DFT results

DFT-r2SCAN gives the (001) face of monoclinic Ru$_{2}$Ca$_{4}$O$_{9}$ [P2$_{1}$/c] (top layer O, then O and O) an energy of filled surface states above the top of the valence band of 0.93 eV and a mean in-plane tensile surface stress of 0.7 N/m.
r2SCAN+rVV10 predicts that the C2/c Pd$_{5}$B$_{2}$(100)/P6$_{3}$/mmc Ru(10$\bar{1}$0) interface, fit 3 has a W$_{sep}$ of 4.14 J/m², a shortest interatomic distance across the interface of 2.07 angstrom and a work function of the film minus that of the substrate of -0.0823 eV.
DFT-r2SCAN predicts that the (210) surface of Y3AlC [Pm-3m] (ending in half a plane of YAl over Y2C) has a mean in-plane tensile surface stress of 0.9 N/m.
r2SCAN+rVV10 gives Ca7Bi3O2 [Cmmm] a formation enthalpy of -1.70 eV atom⁻¹.
DFT-r2SCAN gives PdSi on InGaAs2(001) a specific interface energy γ$_{i}$ of 0.77 J/m².
DD-RSH-CAM predicts that a Se monovacancy (VSe) in beta-germanium diselenide [P2$_{1}$/c] (4e site (0.17, 0.02, 0.19)) (remark: further charges may be stable) has a zero-phonon line for hole capture in charge state -1 of 2.60 eV, a relaxation energy for hole capture in charge state -1 of 0.73 eV, a mean energy of the phonons coupled to hole capture by a centre of charge -1 of 17 meV, a lower bound on the Huang–Rhys factor S for hole capture in charge state -1 of 44.2, a classical nonradiative hole-trapping barrier (defect charge -1 before capture) of 1.19 eV and a PL peak position for radiative hole capture by the -1 charge state of 1.87 eV.
DFT-r2SCAN predicts that rhombohedral TlRbO$_{2}$ [R$\bar{3}$m] has an avg. on-site spring constant k of Rb of 55 N/m, an avg. on-site spring constant k of Tl of 174 N/m and an avg. on-site spring constant k of O of 101 N/m.
r2SCAN+D3(BJ)-ATM predicts that monoclinic H$_{8}$NC$_{3}$Cl [P2$_{1}$/c] (uniaxial strain ∥ [010]: +2.4%) has a computed band gap E$_{g}$ of 6.10 eV.
DFT-r2SCAN gives the (0001) face of rhombohedral Ti$_{2}$CN [R$\bar{3}$m] (top layer half a plane of N, then Ti) an E$_{surf}$ of 3.25 J/m².
DFT-r2SCAN predicts that a neutral C monovacancy (VC) (5-fold site) in orthorhombic ordered Cs$_{0.5}$Na$_{0.5}$C [Pbcm] (32-atom supercell, referenced to the pure elements) (remark: doubtful: a label or description may not fit the structure that was computed) has an energy of formation of 3.54 eV.
r2SCAN+rVV10 and r2SCAN gives monoclinic tin selenohypodiphosphate [P2$_{1}$/c] a mean energy of the longitudinal polar phonons of 15 meV.
r2SCAN+U predicts that monoclinic Ba$_{2}$PuO$_{10}$P$_{2}$ [C2/m] has a spin splitting between the valence band edges of 0.05 eV and a spin splitting between the conduction band edges of 0.33 eV.
DFT-r2SCAN gives rhombohedral AlSiP [R3m] (remark: without LO-TO splitting) a top zone-centre optical mode of 499 1/cm.
DFT-HSE06 predicts that cubic HfCdF$_{6}$ [Fm$\bar{3}$m] has a computed band gap E$_{g}$ of 8.03 eV.
r2SCAN+rVV10 predicts that the (101) face of tetragonal Pd$_{2}$BaSb$_{2}$ [I4/mmm] (top layer Sb, then Pd) has a mean in-plane tensile surface stress of 1.1 N/m.
AM05 predicts that tetragonal AuCoLa$_{2}$Mg [P4/mmm] has a volume per atom of 24.8 Å^3/atom.
r2SCAN+rVV10 predicts that orthorhombic AuCeBaSe$_{2}$S [Cmcm] has a zz component of the Ba electric-field-gradient tensor in its principal axis system of -1.26 ×10²¹ V/m², a η$_{Q}$(Ba) of 0.59, an absolute value of eQV_zz/h at the barium nucleus of 7.22 MHz, a highest nuclear quadrupole resonance frequency of barium of 3.81 MHz, a zz component of the Se electric-field-gradient tensor in its principal axis system of 19.7 ×10²¹ V/m² and a η$_{Q}$(Se) of 0.03.
DFT-r2SCAN gives LaZr9O20 [P1] an elastic tensor component C$_{45}$ of -5.1 GPa, an elastic tensor component C$_{46}$ of -17.3 GPa and an elastic tensor component C$_{56}$ of -8.4 GPa.
r2SCAN with spin–orbit coupling predicts that tetragonal Cd$_{2}$La$_{2}$AsPO$_{2}$ [P4mm] has a valence-band spin splitting Δ$_{v}$ of 0.00 meV and a spin splitting of the conduction band of 0.00 meV.
r2SCAN with HSE06 band edges predicts that the interface between LuSi and Ge(111) has a φ$_{Bn}$ of 0.45 eV and a φ$_{Bp}$ of 0.20 eV.
r2SCAN+rVV10 gives the P$\bar{3}$m1 SiTe$_{2}$(0001)/P6$_{3}$/mcm Ti$_{5}$Si$_{3}$(0001) interface a W$_{sep}$ of 2.53 J/m², a shortest interatomic distance across the interface of 2.65 angstrom and a work function of the film minus that of the substrate of 1.94 eV.
DFT-r2SCAN gives tetragonal ordered BaHf$_{0.5}$Ti$_{0.5}$N$_{2}$ [P4mm] a mean Bader atomic volume of barium of 24.9 Å^3, a mean Bader atomic volume of hafnium of 11.5 Å^3, a mean Bader atomic volume of titanium of 8.3 Å^3 and a mean Bader atomic volume of nitrogen of 16.5 Å^3.
DFT-r2SCAN gives PaPt8 [I4/mmm] a bulk modulus K of 241 GPa.
r2SCAN shifted to the HSE06 gap predicts that trigonal CrYPoO$_{6}$ [P$\bar{3}$1c] has a long-wavelength refractive index of 2.44, an electronic part of the relative permittivity (ε$_{el}$) of 5.94, a real part of the complex refractive index at 589 nm of 3.28, a birefringence in the long-wavelength limit of 0.573, a birefringence (λ = 589 nm) of 1.541 and a direct-transition absorption onset at α = 1 × 10⁴ cm⁻¹ of 2.05 eV.